Simulation summary

- monoclinic Tl2Hg2PdCl8 (C2/m): r²SCAN + SOC (remark: The holes are so heavy that they may hop rather than move in bands, which the calculation assumes) Seebeck coefficient α (undoped, direction of maximum σ, T = 900 K) -972 μV/K, thermopower S at 900 K (undoped, direction of second-highest electrical conductivity) 861 μV/K, undoped Seebeck coefficient along the third-best conducting direction at 900 K 631 μV/K